{"compound": "Zr4RuCu", "space_group": "Cmmm, no. 65", "method": "r2SCAN", "resistivity times mean free path along worst axis [×10⁻¹⁶ Ω m²]": 20.6}
{"compound": "YAg3", "space_group": "I4/mmm, no. 139", "method": "r2SCAN", "permittivity at 633 nm (ε1)": -4.8, "permittivity at 633 nm (ε2)": 9.7}
{"compound": "CoSn8", "space_group": "P-62m, no. 189", "method": "r²SCAN+rVV10", "volume [Å³/atom]": 25}
{"compound": "half-Heusler ZrNiGe", "space_group": "F-43m", "system": "+3% biaxial strain in the (001) plane, other dimensions held", "method": "SG4", "calculated band gap [eV]": 0.5}